Simulation summary

| Formula | Symmetry | Method | Result |
|---|---|---|---|
| InCrO3 | R3c | r2SCAN+rVV10 | cell volume (hexagonal axes) 326.7 Å³; number of formula units Z 6 |
| CrB-type ScSi | - | BLYP | cell volume 150.5 Å³; number of formula units Z 4 |
| trigonal Te | - | LDA | cell volume (3 atoms) 94.31 Å³ |
| La2Au17 | R-3m | r2SCAN | cell volume (hexagonal axes, 57 atoms) 1130 Å³; volume per atom 19.83 Å³ |
| NbS2Cl2 | C2/m | r2SCAN | cell volume (Z = 4) 461.2 Å³; volume per atom 23.06 Å³ |
| olivine-type LiLuSiO4 | - | r2SCAN | cell volume 323.7 Å³; number of atoms in the cell 28 |
| BaAuAg | C2/m | MACE-MPA-0 (machine-learned potential) | cell volume (12 atoms) 360.2 Å³ |
| trigonal Se | P3221 | PBE+D3(BJ) | cell volume (3 atoms) 73.20 Å³ |
| ReMoO6 | P6/mmm | PET-MAD-S 1.6 (machine-learned potential) | cell volume (Z = 3) 351.1 Å³; volume per atom 14.63 Å³ |
| Mg7In | Fm-3m | rSCAN | cell volume 721.4 Å³; number of atoms in the cell 32; volume per atom 22.54 Å³ |
| Ni4AuSn | C2/m | PET-OMat-S (machine-learned potential) | cell volume (12 atoms) 161.1 Å³ |
| Sr3MgP | Pm-3m | r2SCAN+rVV10 | cell volume (Z = 1) 205.2 Å³; volume per atom 41.05 Å³ |
| LaRu2In2B | P4/mmm | r2SCAN | cell volume 112.6 Å³; number of formula units Z 1; volume per atom 18.76 Å³ |
| Sr2ZnS2F2 | P-4m2 | mBEEF | cell volume (7 atoms) 137.5 Å³; volume per atom 19.65 Å³ |
| Pt5InGe | P4/mmm | r2SCAN | cell volume (7 atoms) 114.4 Å³; volume per atom 16.34 Å³ |
| Ba2SrNb2O8 | P21/c | r2SCAN | cell volume (26 atoms) 438.6 Å³ |
| gamma-Ge3N4 | Fd-3m | PBEsol | cell volume 558.0 Å³; number of formula units Z 8 |
| NbTi3C4 | Cmmm | GFN1-xTB (tight binding) | cell volume (Z = 2) 149.2 Å³ |
| Ca4GdO(BO3)3 | Cm | optB86b-vdW | cell volume 449.6 Å³; number of formula units Z 2 |
| Ba3Sc2Bi4 | C2/m | PBEsol | cell volume (18 atoms) 673.0 Å³ |
| La2SbI2 | P-3m1 | r2SCAN+rVV10 | cell volume 196.5 Å³; number of atoms in the cell 5 |
| CoWO4(CO2) | C2/m | r2SCAN+U+rVV10 | cell volume (Z = 4) 483.5 Å³ |
| CaZrGe2O7 | C2 | PBEsol | cell volume 294.4 Å³; number of formula units Z 2; volume per atom 13.38 Å³ |
| PdSnSe4 | C2/m | r2SCAN+D3(BJ) | cell volume 279.1 Å³; number of atoms in the cell 12; volume per atom 23.26 Å³ |
| WSb2 | Pnnm | PET-OMAD-S (machine-learned potential) | cell volume (Z = 2) 135.5 Å³; volume per atom 22.58 Å³ |
| CsLaTa2O7 | P4/mmm | r2SCAN | cell volume 173.4 Å³; number of atoms in the cell 11 |
| Hg2Cd3S3Te2 | Cm | SevenNet-0 (machine-learned potential) | cell volume 605.9 Å³; number of atoms in the cell 20 |
| SrSn2 | P63mc | r2SCAN | cell volume 203.3 Å³; number of atoms in the cell 6 |
| RbKNaTe3 | Amm2 | r2SCAN+rVV10 | cell volume (24 atoms) 962.6 Å³ |
| Mg3Pd4Zn | I4/mmm | r2SCAN | cell volume 242.7 Å³; number of formula units Z 2; volume per atom 15.17 Å³ |
| cubic perovskite SrNbO3 | - | PET-OMAD-S (machine-learned potential) | cell volume 64.97 Å³; number of atoms in the cell 5; volume per atom 12.99 Å³ |
| Sc5Bi4S | I4/mmm | HSEsol | cell volume 488.5 Å³; number of atoms in the cell 20 |